First-principles data

| Formula | Symmetry | Theory | Result |
|---|---|---|---|
| AlW₂ | P6₃/mmc | DFT (PBEsol) | cell volume (Z = 2) 91.12 Å³; volume per atom 15.19 Å³ |
| cadmium oxide | Fm3̄m | DFT (r2SCAN) | cell volume 104.2 Å³; number of formula units Z 4 |
| cubic perovskite lanthanum gallate | - | DFT (r2SCAN) | unit cell volume 58.51 Å³; number of atoms in the cell 5; volume per atom 11.70 Å³ |
| zinc-blende silver iodide | - | B3LYP | volume of the conventional unit cell (Z = 4) 310.2 Å³ |
| khatyrkite (copper dialuminide) | - | DFT (PBE) | unit cell volume 178.9 Å³; number of formula units Z 4 |
| AlMoSi | P3₂12 | DFT (r2SCAN) | volume of the unit cell (Z = 3) 127.4 Å³; volume per atom 14.16 Å³ |
| LiAuF4 | I4/mcm | r2SCAN+rVV10 | unit cell volume (24 atoms) 347.0 Å³ |
| Al₃YC₃ | P6₃mc | DFT (r2SCAN) | volume of the conventional unit cell 175.6 Å³; number of formula units Z 2; volume per atom 12.54 Å³ |
| FeMg₃Si₂O₈ | Pmc2₁ | DFT (r2SCAN) | conventional cell volume 292.4 Å³; number of atoms in the cell 28 |
| In₁₀Rh₂ZrCa | Pmmm | PET-MAD-S 1.6 (machine-learned potential) | unit cell volume (Z = 1) 312.6 Å³ |
| Ba₉Na₁₃K₅O₁₈ | P31m | r2SCAN+rVV10 | volume of the unit cell 806.0 Å³; number of formula units Z 1 |
| CoCrErSi₂ | P4/nmm | DFT (r2SCAN) | unit-cell volume (10 atoms) 152.9 Å³; volume per atom 15.29 Å³ |
| Hg₂MgSe₃ | Cm | PET-MAD-S 1.6 (machine-learned potential) | unit cell volume 686.5 Å³; number of formula units Z 4 |
| AgTi | Pmma | hybrid DFT (HSE06) | volume of the conventional unit cell (Z = 2) 69.44 Å³; volume per atom 17.36 Å³ |
| CuPd₂Mg | P4/mmm | DFT (PBEsol) | cell volume 55.95 Å³; number of atoms in the cell 4 |
| MgTa3B8 | P6/mmm | PET-OMat-S (machine-learned potential) | unit-cell volume 111.9 Å³; number of atoms in the cell 12 |
| Sn2PbSi5 | Pm | DFT (PBE) | cell volume V (Z = 1) 212.0 Å³; volume per atom 26.50 Å³ |
| HfGeO4 | P-4m2 | DFT (PBE) | unit cell volume 64.99 Å³; number of atoms in the cell 6; volume per atom 10.83 Å³ |
| Cd₃Hg₂S₃Te₂ | R3m | DFT (PBEsol) | unit cell volume (hexagonal axes) 854.3 Å³; number of formula units Z 3 |
| AlCrTaC | P6₃mc | DFT (r2SCAN) | cell volume V 101.4 Å³; number of formula units Z 2 |
| Ga4PSb3 | R3m | DFT (PBEsol) | cell volume (hexagonal axes) 632.8 Å³; number of formula units Z 3 |
| MgCd₃SeTe₃ | Pmm2 | DFT (PBEsol) | unit cell volume 258.8 Å³; number of formula units Z 1 |
| gold | Im3̄m | DFT-LDA | unit cell volume (2 atoms) 33.44 Å³ |
| Ga₃Sr | Cmcm | r2SCAN+rVV10 | unit cell volume 354.6 Å³; number of formula units Z 4; volume per atom 22.16 Å³ |